{"compound": "TbAuSn", "space_group": "P6₃mc, no. 186", "method": "r2SCAN + spin-orbit coupling", "remark": "The undoped crystal's own electrons and holes change the coefficient by 10 μV/K or more up to 10²⁰ per cm³ at 300 K, up to 10²⁰ at 600 K and up to 10²⁰ at 900 K, and the second set's often at heavier doping and lower temperature too. Those values, of which some even have their sign reversed, hang on the overlap, and on giving electrons and holes the same relaxation time. r2SCAN can close a real gap. In the DFT code and without spin-orbit coupling, HSE06 gives these bands no gap", "undoped conductivity over relaxation time (300 K) [×10¹⁸ per Ω m s]": 48, "undoped conductivity over relaxation time (600 K) [×10¹⁸ per Ω m s]": 50, "undoped conductivity over relaxation time (900 K) [×10¹⁸ per Ω m s]": 54}
{"compound": "PaCl5", "space_group": "C2/c", "system": "(010) surface, ending in Cl over 2 Cl", "method": "r2SCAN+rVV10", "outer atoms move out from slab middle (Cl) [Å]": 0.01}
{"compound": "Sm₃ReO₇", "space_group": "Amm2, no. 38", "method": "r²SCAN", "remark": "4f levels left out; 4f moments left out", "gap slope with pressure [meV/GPa]": -3.1, "computed gap slope with log volume [eV]": 0.38, "computed least direct gap slope with log volume [eV]": 0.74, "log moment slope with log volume": 0.31, "hydrostatic bulk modulus [GPa]": 121}
{"compound": "Cd₇SnP₁₆", "space_group": "P1, no. 1", "method": "r2SCANh", "computed band gap with spin-orbit coupling [eV]": 1.26, "density [g/cm³]": 4.13, "energy above competing phases [meV/atom]": 46}
{"compound": "Y₄BiPTe₂", "space_group": "P2/m, no. 10", "method": "r2SCAN+rVV10", "elastic constant (C11) [GPa]": 119, "elastic constant (C12) [GPa]": 34.2, "elastic constant (C13) [GPa]": 50.1, "elastic constant (C22) [GPa]": 124, "elastic constant (C23) [GPa]": 50.4, "elastic constant (C33) [GPa]": 111}
{"compound": "Mg₃TeSe₂", "space_group": "Immm, no. 71", "system": "+2% biaxial (010) strain at constant perpendicular cell length", "method": "GLLB-SC", "hole mass (harmonic mean over directions) [m_e]": 0.567}
{"compound": "Na3GaF6", "space_group": "P21/c", "method": "r²SCAN", "energy above hull [meV/atom]": 0.0, "cohesive energy [eV/atom]": 4.16, "density [g/cm³]": 3.48}
{"compound": "RuP₃", "space_group": "P1̄, no. 2", "system": "Ru vacancy, 2i site at (0.27, 0.07, 0.63), under the growth conditions most favorable for the defect", "method": "r2SCAN with HSE06 band edges", "remark": "further charges may be stable", "formation energy with Fermi level at valence band top (charge -1) [eV]": 4.44, "formation energy with Fermi level at valence band top (charge -2) [eV]": 5.97, "formation energy with Fermi level at valence band top (charge -3) [eV]": 8.09, "formation energy with Fermi level at valence band top (charge -4) [eV]": 10.51}